Formula, Symmetry, Method, Result
Pb, Fm3̄m, r2SCAN, volume of the conventional unit cell 124.8 Å³; number of atoms in the cell 4; volume per atom 31.21 Å³
CsRb₃Gd₄O₈, R3̄m, PBEsol, "volume of the conventional unit cell (hexagonal axes, 48 atoms) 846.9 Å³"